Calculated properties

crystal	symmetry	case	functional	remark	result
Ba2IrO5	Pnma	-	DFT (r2SCAN)	-	E_above_hull 0.0 meV/atom; cohesive energy per atom 5.24 eV per atom; volumetric mass density 7.53 g cm⁻³; formation energy with SOC -2.076 eV per atom
beta-NaFeO2-type LiGaS2	-	-	hybrid DFT (HSE06)	-	E_form -1.16 eV per atom
Y2Ni4IrAs3	P-4m2	-	DFT (r2SCAN)	-	n(Y 4d) per atom summed over filled states 2.2; DOS-weighted average of E − E_F over occupied Y 4d states -3.05 eV; n(Ni 3d) per atom summed over filled states 8.8; DOS-weighted average of E − E_F over occupied Ni 3d states -2.17 eV; n(Ir 5d) per atom summed over filled states 8.1; DOS-weighted average of E − E_F over occupied Ir 5d states -2.86 eV
Ba2Cu2SbP	P-6m2	-	hybrid DFT (HSE06)	-	calculated VBM–CBM gap 0.00 eV
Sr2Pt7ZnP3	I-4m2	-	DFT (r2SCAN)	-	calculated energy gap including spin-orbit interaction 0.00 eV
trigonal ZnSnTeO6	#163	-	DFT (r2SCAN)	-	electric field gradient V_zz at Te 4.31 ×10²¹ V/m²; η_Q(Te) 0.00; electric field gradient V_zz at O -11.8 ×10²¹ V/m²; η_Q(O) 0.72; O quadrupolar coupling constant C_Q (absolute value) 7.32 MHz; highest nuclear quadrupole resonance frequency of oxygen 2.03 MHz
orthorhombic BaCu6Ge2S8	#57	vanadium-on-Cu substitution, atomic position 8e: 0.05, 0.0, 0.63	r2SCAN with HSE06 band edges	further charges may be stable	no. of unpaired e⁻ (charge +2) 2; no. of unpaired e⁻ (charge +1) 3; no. of unpaired e⁻ (charge -1) 3; no. of unpaired e⁻ (charge -2) 2; no. of unpaired e⁻ (charge -3) 3
K2LiInAs2	Cmce	Li vacancy	DD-RSH-CAM	-	(0/−) defect level above the top of the valence band 0.07 eV; (0/−) defect level below the bottom of the conduction band 1.66 eV
tetragonal La2Zn4GaSi3	#115	-	DFT (r2SCAN)	-	R(450 nm) 57 %; R(550 nm) 57 %; R(633 nm) 56 %; R(650 nm) 56 %
tetragonal Sr2Mg3In4Al	#115	-	DFT (r2SCAN)	-	B_0 41 GPa
monoclinic RbPuP2S7	#14	-	DFT (r2SCAN)	-	second-order elastic constant C44 13.3 GPa; second-order elastic constant C55 11.9 GPa; second-order elastic constant C66 7.3 GPa; second-order elastic constant C15 -0.8 GPa; second-order elastic constant C25 1.4 GPa; second-order elastic constant C35 -2.4 GPa
orthorhombic LaInOSe2	#39	-	DFT (r2SCAN)	signs depend on the cell's orientation	frequency-doubling coefficient d32 9.92 pm/V; frequency-doubling coefficient d33 -8.84 pm/V; frequency-doubling coefficient d31 -1.56 pm/V
(001)-oriented tetragonal BaTa4O6 surface	#123	-	DFT (r2SCAN)	-	E_surf 1.20 J/m^2
rhombohedral Fe3Ge2	#166	-	DFT (r2SCAN)	-	largest sphere-integrated spin magnetic moment 2.46 μ_B; ΔE (lowest non-altermagnetic order minus lowest altermagnetic order) -276 meV per magnetic atom
monoclinic K6Ge2O7	#14	-	DFT (r2SCAN)	-	E_form -1.88 eV per atom
cubic Hf2MoPd	#225	-	r2SCAN+SOC	-	density of states within about 0.4 eV of the Fermi energy 0.465 states/eV per atom
MnCoNi3Pt4	Cm	-	DFT (r2SCAN)	-	magnetic moment 1.06 μB per atom
tetragonal YRh4In3	#123	-	DFT (r2SCAN)	-	color coordinate L* 77; CIE a* 2; b* value 2; chroma C* 3
tetragonal BaAuSi2Ge	#107	-	DFT-PBEsol	-	lowest optical phonon frequency at Γ (imaginary shown as negative) 89.86 cm^-1; phonon-limited basal-plane resistivity at room temperature 12.45 μΩ·cm; c-axis electron-phonon resistivity at room temperature 74.15 μΩ·cm; electron-phonon coupling constant λ 0.376; 300 K electron mean free path 11.41 nm
triclinic C38H30CuN4O4	#2	-	r2SCAN+rVV10	-	E_above_hull 234 meV/atom; cohesive energy per atom 5.22 eV per atom; volumetric mass density 1.58 g cm⁻³
monoclinic SrCaMgSi2O7	#4	-	DFT (r2SCAN)	-	K/G 2.09; v_l 6.77 km/s; transverse acoustic velocity 3.66 km/s; average speed of sound 4.08 km/s; Debye temp. 513 K; κ_L,min 1.4 W/m-K
InAl6P7	R3m	-2% uniaxial strain along [11-20]	hybrid DFT (HSE06)	-	calculated VBM–CBM gap 1.52 eV
orthorhombic KPu2Br5	#71	-	r2SCAN+rVV10 shifted to the HSE06 gap	-	refractive index extrapolated to infinite wavelength 2.75; electronic dielectric constant 7.54; refractive index at 589 nm 1.86; birefringence Δn at long wavelengths 1.405; birefringence value (Δn) at λ = 589 nm 1.221; photon energy hν at the 1 per micron onset of direct absorption 0.77 eV
ZnAu2GeTe4	I-42m	-	r2SCAN+rVV10	-	Ge quadrupolar coupling constant C_Q (absolute value) 6.40 MHz; highest nuclear quadrupole resonance frequency of germanium 1.07 MHz; electric field gradient V_zz at Te 39.0 ×10²¹ V/m²; η_Q(Te) 0.20